Simulation summary

Formula & Symmetry & Functional & Result \\
\hline
Sb2OTe2 & C2/m & PBE+D3(BJ) & cell volume (20 atoms) 525.6 Å³ \\
Cu1 Ru7 & P4/mmm, tetragonal & LDA & cell volume (8 atoms) 105.9 Å³ \\
AgInO2 & R-3m & MACE-MPA-0 (machine-learned potential) & cell volume (hexagonal axes) 167.2 Å³; number of formula units Z 3; volume per atom 13.94 Å³ \\
La2 Pt1 Te1 & R-3m, rhombohedral & HSE03 & cell volume (hexagonal axes) 373.5 Å³; number of atoms in the cell 12 \\